compound, symmetry, theory, result
WCr2Rh9, R3m, r²SCAN, energy above hull 20 meV/atom; cohesive energy 5.50 eV/atom; states at Fermi level 0.87 per eV per atom; unenhanced Sommerfeld coefficient 24.6 mJ/(mol K²); density 12.22 g/cm³; formation energy with spin-orbit coupling -0.173 eV/atom
Pd7AuP2, I4/mmm, r²SCAN, energy above hull 42 meV/atom; cohesive energy 4.28 eV/atom; states at Fermi level 0.52 per eV per atom; unenhanced Sommerfeld coefficient 12.2 mJ/(mol K²); density 10.88 g/cm³; formation energy with spin-orbit coupling -0.388 eV/atom
Ca8Mg, I4/mmm, r²SCAN, energy above hull 26 meV/atom; cohesive energy 2.04 eV/atom; states at Fermi level 1.05 per eV per atom; unenhanced Sommerfeld coefficient 22.23 mJ/(mol K²); density 1.58 g/cm³
MnPt6Sn, P4/mmm, r²SCAN, energy above hull 12 meV/atom; cohesive energy 5.51 eV/atom; states at Fermi level 0.73 per eV per atom; unenhanced Sommerfeld coefficient 13.68 mJ/(mol K²); density 17.82 g/cm³; formation energy with spin-orbit coupling -0.411 eV/atom
La2Si2I, Imma, r2SCAN+rVV10, energy above hull 33 meV/atom; cohesive energy 4.99 eV/atom; states at Fermi level 0.27 per eV per atom; unenhanced Sommerfeld coefficient 3.20 mJ/(mol K²); density 5.22 g/cm³; formation energy with spin-orbit coupling -1.081 eV/atom
La2NiPd3Sn4, P-4m2, r²SCAN, energy above hull 24 meV/atom; cohesive energy 4.56 eV/atom; states at Fermi level 0.58 per eV per atom; unenhanced Sommerfeld coefficient 13.6 mJ/(mol K²); density 8.44 g/cm³; formation energy with spin-orbit coupling -0.771 eV/atom
ScMoAl, Imma, r²SCAN, energy above hull 29 meV/atom; cohesive energy 4.74 eV/atom; states at Fermi level 0.69 per eV per atom; unenhanced Sommerfeld coefficient 4.89 mJ/(mol K²); density 5.17 g/cm³
La8RhIr5, I-4, r²SCAN, energy above hull 3 meV/atom; cohesive energy 5.94 eV/atom; states at Fermi level 0.65 per eV per atom; unenhanced Sommerfeld coefficient 21.4 mJ/(mol K²); density 9.94 g/cm³; formation energy with spin-orbit coupling -0.722 eV/atom